According to MACE-MPA-0 (machine-learned potential), Ga$_2$In$_2$S$_5$Se (C2) (-4.5% uniaxial deformation along [100]) has a lowest optical phonon at the zone centre (negative if imaginary) of 38.89 cm⁻¹. According to r²SCAN+D3(BJ), orthorhombic SiSe$_2$ (Ibam) has a lowest optical phonon at the zone centre (negative if imaginary) of 51.69 cm⁻¹, a mean lattice thermal conductivity at 300 K of 5.860 W/(m K) and a mean lattice thermal conductivity at 300 K with a single isotope of each element of 6.120 W/(m K). At the Stillinger-Weber (force field) level, Hg$_3$Cd$_2$STe$_4$ (Cm) (under uniaxial strain of -2.4% in the [010] direction, other dimensions fixed) shows a lowest optical phonon at the zone centre (negative if imaginary) of 37.43 cm⁻¹. According to HSE06, Ca$_4$N$_2$ClI (P$\bar{6}$m2) (pressure: 8 GPa) has a lowest optical phonon at the zone centre (negative if imaginary) of 80.52 cm⁻¹. According to PBEsol, Y2Ni2GeSi (P-6m2) has a lowest optical phonon at the zone centre (negative if imaginary) of 72.74 cm⁻¹. At the r2SCAN level, In5As4Sb (I-4) (+3.6% shear strain between [001] and [110]) shows a lowest optical phonon at the zone centre (negative if imaginary) of 56.55 cm⁻¹. According to HSE06+D3, O1-NiO$_2$ (P$\bar{3}$m1) (+4.5% shear, axes [11$\bar{2}$0] and [0001]) has a lowest optical phonon at the zone centre (negative if imaginary) of 574.0 cm⁻¹. At the PBEsol level, NiB$_4$ (R$\bar{3}$m) (+2% (0001) biaxial strain, out-of-plane dimension fixed) shows a lowest optical phonon at the zone centre (negative if imaginary) of 272.9 cm⁻¹.